{"compound": "delafossite CuNbN2", "method": "r2SCAN meta-GGA", "electronic part of the relative permittivity (εel)": 16.5, "ionic dielectric constant": 350, "real part of the refractive index": 4.07, "refractive index anisotropy (Δn)": 0.511, "sub-gap reflectivity R": 0.366, "αe [Å³ per formula unit]": 9.91}
{"compound": "hexagonal Zr2Nb2Al3", "space_group": "P6/mmm, #191", "method": "r2SCAN meta-GGA", "volume per atom [Å³/atom]": 18}
{"compound": "orthorhombic K3InCl4", "space_group": "Cmmm, #65", "method": "r2SCAN+rVV10", "effective mass of holes in the b direction [m0]": 6.0, "mh* (∥ c) [m0]": 6.7, "hole effective mass along the a axis [m0]": 8.4}
{"compound": "rhombohedral Zr2Te3", "space_group": "R-3c, #167", "method": "r2SCAN+rVV10", "elastic stiffness constant C11 [GPa]": 86.0, "elastic stiffness constant C12 [GPa]": 32.2, "elastic stiffness constant C13 [GPa]": 53.1, "elastic stiffness constant C33 [GPa]": 111, "elastic stiffness constant C44 [GPa]": 47.2, "elastic stiffness constant C14 [GPa]": -4.5}
{"compound": "trigonal In4N3As", "space_group": "P3m1, #156", "method": "SOGGA", "volume per atom [Å³/atom]": 18}
{"compound": "tetragonal Fr2MnF4", "space_group": "I4/mmm, #139", "method": "r2SCAN+U", "E(VB) − E(VB−1) in the spin channel of the valence-band maximum [eV]": 0.47}
{"compound": "orthorhombic La3GaO6", "space_group": "Cmc21, #36", "system": "missing O atom (V_O), Wyckoff position 8b at (0.16, 0.01, 0.27)", "method": "DD-RSH-CAM", "remark": "further charges may be stable", "double donor level (+2/+1) above Ev [eV]": 4.43, "double donor level (+2/+1) below Ec [eV]": 2.32, "donor level (+1/0) above Ev [eV]": 5.49, "donor level (+1/0) below Ec [eV]": 1.25}
{"compound": "orthorhombic W2MoGe6", "space_group": "C222, #21", "method": "r2SCAN meta-GGA", "compression modulus [GPa]": 184}
{"compound": "monoclinic InB4Sb5", "space_group": "Cm, #8", "system": "neutral missing Sb atom (V_Sb) (next to 3 B), pure-element reservoirs, 30-atom supercell", "method": "r2SCAN meta-GGA", "energy of formation [eV]": 0.4}
{"compound": "monoclinic K3UI2Cl6", "space_group": "C2/m, #12", "method": "r2SCAN+U", "saturation magnetization [T]": 0.026}
{"compound": "defect chalcopyrite ZnGa2Te4", "space_group": "I-4, #82", "system": "Zn-site Nd (Nd_Zn)", "method": "r2SCAN+rVV10 with HSE06 band edges", "no-phonon line energy for hole trapping by the defect in charge state 0 [eV]": 1.41, "relaxation energy E_rel (hole capture, initial charge 0) [eV]": 0.39, "average phonon energy for hole capture in charge state 0 [meV]": 13, "Huang–Rhys factor (lower bound) for hole capture in the 0 charge state": 29.5, "classical nonradiative hole-trapping barrier (defect charge 0 before capture) [eV]": 0.67, "peak photon energy emitted if hole capture by the 0 charge state is radiative [eV]": 1.02}
{"compound": "trigonal K3Mn2GeCl9", "space_group": "P-3m1, #164", "method": "HSE06 hybrid DFT", "magnitude of the largest Mn magnetic moment within atomic spheres [μ_B]": 4.44}
{"compound": "monoclinic BaB2Se4", "space_group": "Cc, #9", "system": "B-site Si (Si_B), 4a position (0.08, 0.48, 0.91), optimal growth conditions for forming this defect", "method": "r2SCAN+rVV10 with HSE06 band edges", "formation energy at the VBM for charge state +1 [eV]": 0.17}
{"compound": "rhombohedral MnZrCl6", "space_group": "R-3, #148", "method": "r2SCAN+U+rVV10", "electron mass m* in the basal (ab) plane [m0]": 3.0, "me* along c [m0]": 7.6}
{"compound": "orthorhombic CsLaTiS4", "space_group": "P212121, #19", "method": "r2SCAN+rVV10", "Vzz at the Cs nucleus [×10²¹ V/m²]": 5.28, "EFG asymmetry (Cs)": 0.61, "Cs quadrupolar coupling constant CQ (absolute value) [MHz]": 0.438, "highest nuclear quadrupole resonance frequency of cesium [MHz]": 0.090, "Vzz at the La nucleus [×10²¹ V/m²]": 6.31, "EFG asymmetry (La)": 0.63}
{"compound": "Ca4As3", "space_group": "Pbam", "system": "Ge on As's site, site 4f at 0 0.5 0.12, in the growth that favours it most", "method": "r2SCAN+rVV10 with HSE06 band edges", "remark": "further charges may be stable", "formation energy with the Fermi level at midgap [eV]": 0.02}
{"compound": "orthorhombic BaRh2Sn3", "space_group": "Cmcm, #63", "method": "r2SCAN meta-GGA", "interband imaginary permittivity ε″ at 3 eV": 9.8, "interband imaginary permittivity ε″ at 5 eV": 9.1}
{"compound": "tetragonal ordered RhIn0.5Ga0.5", "space_group": "P4/mmm, #123", "method": "r2SCAN meta-GGA", "ε1 at 633 nm": 2.1, "imaginary permittivity ε″ at 633 nm": 15}
{"compound": "hexagonal LaRh3Cu2", "space_group": "P6/mmm, #191", "method": "r2SCAN meta-GGA", "La-5d N(EF) per eV per La atom": 0.17, "La-4f N(EF) per eV per La atom": 0.046, "Rh-4d N(EF) per eV per Rh atom": 1.05, "Cu-3d N(EF) per eV per Cu atom": 0.24}
{"compound": "Nb2SiO5", "space_group": "P-1", "method": "r2SCAN meta-GGA", "maximum local magnetic moment [μ_B]": 0.37, "saturation magnetization [T]": 0.06}
{"compound": "monoclinic Rh3PtGe4", "space_group": "Pm, #6", "method": "r2SCAN meta-GGA", "remark": "metallic, and in good metals electrons carry most of the heat", "B/G": 2.27, "longitudinal speed of sound [km s⁻¹]": 5.08, "transverse sound velocity [km s⁻¹]": 2.68, "mean sound velocity vm [km s⁻¹]": 2.99, "Debye temperature TD [K]": 358, "amorphous limit of the lattice thermal conductivity [W/mK]": 0.94}
{"compound": "monoclinic PdAg2Sn4", "space_group": "C2/m, #12", "system": "face: (2 0 -1)", "method": "RPBE", "remark": "on (20−1)", "PZC (RPBE) [V]": -0.65, "double-layer capacitance (RPBE) [μF/cm²]": 16.4}
{"compound": "orthorhombic TiNbZnIn", "space_group": "Pmmm, #47", "method": "r2SCAN meta-GGA", "elastic stiffness constant C11 [GPa]": 168, "elastic stiffness constant C12 [GPa]": 106, "elastic stiffness constant C13 [GPa]": 104, "elastic stiffness constant C22 [GPa]": 169, "elastic stiffness constant C23 [GPa]": 114, "elastic stiffness constant C33 [GPa]": 178}
{"compound": "YZr3", "space_group": "Cmcm", "method": "r2SCAN meta-GGA", "interband imaginary permittivity ε″ at 3 eV": 15, "interband imaginary permittivity ε″ at 5 eV": 6.5}